First-principles data

Compound & Space group & Theory & Result \\
\hline
InSn$_{2}$Bi & Pmmn & r2SCAN+rVV10 & band centre from the Fermi level (filled shells, Sn 5p) -3.15 eV; electrons per atom (filled shells, Bi 6s) 1.8; band centre from the Fermi level (filled shells, Bi 6s) -10.85 eV; electrons per atom (filled shells, Bi 6p) 3.1; band centre from the Fermi level (filled shells, Bi 6p) -2.84 eV \\
EuBi$_{2}$ & Cmcm & r2SCAN+rVV10 & band centre from the Fermi level (filled shells, Bi 6p) -2.54 eV \\